r²SCAN+rVV10 gives Tl2HI2 (space group C2/m) an energy above hull (E_hull) of 67 meV/atom, an E_coh per atom of 2.50 eV/atom, a theoretical density of 6.52 g/cc and a formation energy with SOC of -0.449 eV/atom. DFT (r2SCAN) gives trilithium arsenide (space group P6₃/mmc, No. 194) an energy above hull (E_hull) of 0.0 meV/atom, an E_coh per atom of 2.72 eV/atom and a theoretical density of 2.49 g/cc. In experiments on it, the density is 2.42 g/cm³ (hexagonal, calculated density).